DFT results

With r²SCAN, we obtain for Pt2PdNi4 (R3m, No. 160) (non-spin-polarized) (remark: doubtful: it includes the strain energy of another functional's geometry) a total energy minus that of the run with ferromagnetic starting moments of 169.2 meV per Ni atom.